Simulation summary

Calculations on AlGaAu$_{2}$Ca (#129) with r²SCAN yield a states at Fermi level with spin-orbit coupling of 0.38 per eV per atom.

With r²SCAN, we obtain for Sn$_{4}$NiY$_{2}$ (#38) a states at the Fermi level per eV per atom of its element (Y 4d) of 0.50, a states at the Fermi level per eV per atom of its element (Ni 3d) of 0.41, a states at the Fermi level per eV per atom of its element (Sn 5s) of 0.041 and a states at the Fermi level per eV per atom of its element (Sn 5p) of 0.23.

With r²SCAN, we obtain for PdCaSi$_{3}$ (#107) an interband ε2 (3 eV) of 19 and an interband ε2 (5 eV) of 7.3.

Calculations on interfacial Te occupying an Ge-or-Si site in the NiSi$_{0.5}$Ge$_{0.5}$(010)/Si$_{0.5}$Ge$_{0.5}$(001) contact (sheet concentration of 1.62×10¹⁴ atoms/cm²) with r²SCAN (remark: a nearly equal site gives another shift; a lone dopant may differ; an idealized interface; this method failed its lab check) yield an electron barrier of 0.24 eV and a hole barrier of 0.36 eV.

Calculations on a nearest-neighbor $\mathrm{C_{O}}$–$\mathrm{H_{i}}$ pair in monoclinic ZrO$_{2}$ with PBE0 (remark: C_O–H_i(+5) may not be converged; the host may rearrange around C_O(+4)) yield a binding energy (positive if they attract) (C_O(+4) + H_i(+1) → C_O–H_i(+5)) of 0.06 eV.

Calculations on Sr$_{2}$Nb$_{5}$O$_{9}$(001) (P4/mmm)/sodium bromide (100) (Fm$\bar{3}$m), fit 2 with r2SCAN+rVV10 with HSE06 band edges (remark: this method failed a lab check: a barrier's change between two metals on one substrate) yield an electron barrier of 1.72 eV and a hole barrier of 3.62 eV.

Calculations on Al$_{4}$La$_{3}$Si$_{6}$ (#164) with r2SCAN with the coupling to phonons yield a Sommerfeld coefficient γ in r2SCAN, with any correction for spin-orbit coupling of 14.24 mJ/(mol K²).

With r²SCAN, we obtain for AlNb (#11) a wavelength (dip in reflectance) of 520 nm and a reflectance (dip in reflectance) of 50 %.

Calculations on Au$_{2}$CuF$_{8}$ (#2) with r2SCAN+U+rVV10 yield a mean Bader charge (Cu) of 1.48 e, a mean Bader charge (Au) of 1.59 e and a mean Bader charge (F) of -0.58 e.

With r2SCAN with HSE06 band edges, we obtain for the point defect $\mathrm{Zr_{Y}}$ in Y$_{2}$BaSi$_{2}$O$_{7}$F$_{2}$ (#2) (most favourable growth environment for this defect, position 2i, (x, y, z) = (0.17, 0.2, 0.62)) a formation energy with Fermi level in mid gap of -0.05 eV.

Calculations on NbNi12Si3 (P4/mmm) with r²SCAN yield a mean Bader basin volume (Nb) of 11.8 Å³, a mean Bader basin volume (Ni) of 10.7 Å³ and a mean Bader basin volume (Si) of 11.0 Å³.

Calculations on In$_{0.0625}$Al$_{0.9375}$As$_{0.375}$P$_{0.625}$/In$_{0.375}$Ga$_{0.625}$P, (001) orientation, at the in-plane lattice constant of GaAs with HSE06 + spin-orbit coupling yield an electron barrier from the first layer into the second of 0.314 eV, a hole barrier from the first layer into the second of -0.271 eV, a calculated first layer's gap of 1.909 eV and a calculated second layer's gap of 1.951 eV.